{"compound": "tetragonal CaPbP2", "space_group": "I-42d, #122", "method": "r2SCAN meta-GGA", "cell volume (16 atoms) [Å³]": 468.3}